Simulation summary

ULaCs2Se4 (#10) by r2SCAN+rVV10 → average volume per atom 35 Å3/atom
In7GaBi2 (C2/c) by r2SCAN+rVV10 → average volume per atom 27 Å3/atom